Simulation summary

ZnInSbSe (R3m) by GGA-PBEsol → conventional cell volume (hexagonal axes, 12 atoms) 345.4 Å³, volume per atom 28.78 Å³
PrCoGe2 (Cmcm) by r2SCAN meta-GGA → volume of the conventional unit cell 301.4 Å³, number of atoms in the cell 16